| compound | symmetry | system | theory | result |
|---|---|---|---|---|
| monoclinic Ir1 Ru1 Te4 | P2/m, #10 | 193Ir nuclear gamma resonance (NGR) spectrum | r²SCAN | Ir Mössbauer isomer shift with respect to iridium metal -0.92 mm/s |
| Zr3Ir | Cmcm | 193Ir Mössbauer spectrum | r²SCAN | Ir Mössbauer isomer shift with respect to iridium metal 2.61 mm/s |
| tetragonal Ca1 Ir1 Zr1 | P4/nmm, #129 | 193Ir nuclear gamma resonance (NGR) spectrum | r²SCAN | Ir Mössbauer isomer shift with respect to iridium metal 2.70 mm/s |
| orthorhombic Ga3 Ir1 Sc2 | Fmmm, #69 | 193Ir nuclear gamma resonance (NGR) spectrum | r²SCAN | Ir Mössbauer isomer shift with respect to iridium metal 0.48 mm/s |
| monoclinic Ir1 Ni3 Te8 | C2/m, #12 | 193Ir nuclear gamma resonance (NGR) spectrum | r2SCAN+rVV10 | Ir Mössbauer isomer shift with respect to iridium metal -0.60 mm/s |
| rhombohedral Ir1 O3 Sr1 | R-3c, #167 | 193Ir nuclear gamma resonance (NGR) spectrum | r²SCAN | Ir Mössbauer isomer shift with respect to iridium metal -1.39 mm/s |
| orthorhombic Co2 Cr1 Ir1 | Cmcm, #63 | 193Ir nuclear gamma resonance (NGR) spectrum | r²SCAN | Ir Mössbauer isomer shift with respect to iridium metal 1.36 mm/s |
| tetragonal Cr1 Ir1 Ru2 | P4/mmm, #123 | 193Ir nuclear gamma resonance (NGR) spectrum | r²SCAN | Ir Mössbauer isomer shift with respect to iridium metal 1.30 mm/s |
| cubic Hf1 Ir1 Ni1 Sn1 | F-43m, #216 | 193Ir nuclear gamma resonance (NGR) spectrum | r²SCAN | Ir Mössbauer isomer shift with respect to iridium metal 0.52 mm/s; Mössbauer quadrupole splitting of iridium 0.00 mm/s |
| monoclinic Ir1 Mg2 Si2 | C2/m, #12 | 193Ir nuclear gamma resonance (NGR) spectrum | r²SCAN | Ir Mössbauer isomer shift with respect to iridium metal 0.49 mm/s |
| monoclinic Ir2 Mg2 Zn3 | C2/m, #12 | 193Ir nuclear gamma resonance (NGR) spectrum | r²SCAN | Ir Mössbauer isomer shift with respect to iridium metal -0.52 mm/s |